| Crystal | Symmetry | Functional | Volume per atom [Å³ per atom] |
|---|---|---|---|
| Sc2YAl2N5 | R3m | r²SCAN+D3(BJ) | 10.6 |